Simulation summary

- orthorhombic barium lanthanum gallium oxide (Ba2LaGaO5) in No. 57: Boltzmann equation in r2SCAN Wigner coherence term as a fraction of the total lattice thermal conductivity at room temperature (r2SCAN, Boltzmann transport) 36 %, avg. lattice thermal conductivity (LTC) at room temperature with the r2SCAN meta-GGA 1.42 W/m-K, max-to-min anisotropy ratio of the phonon thermal conductivity at room temperature from r²SCAN BTE calculations 1.15, lattice thermal conductivity along the least conductive direction at room temperature (BTE, r2SCAN) 1.32 W/m-K, mean ratio of phonon line width to phonon frequency at room temperature (DFT-BTE, r2SCAN) 4.9 %
- monoclinic titanium tin oxide (TiSnO4) in No. 13: DFT (r2SCAN) Wigner coherence term as a fraction of the total lattice thermal conductivity at room temperature (r2SCAN, Boltzmann transport) 4 %, max-to-min anisotropy ratio of the phonon thermal conductivity at room temperature from r²SCAN BTE calculations 1.53, lattice thermal conductivity along the least conductive direction at room temperature (BTE, r2SCAN) 9.25 W/m-K, mean ratio of phonon line width to phonon frequency at room temperature (DFT-BTE, r2SCAN) 1.7 %, lattice contribution to the thermal conductivity at room temperature, maximized over direction (Boltzmann equation, r2SCAN functional) 14.11 W/m-K, phonon mean free path at 50% cumulative lattice thermal conductivity at room temperature (BTE, r2SCAN) 58.7 nm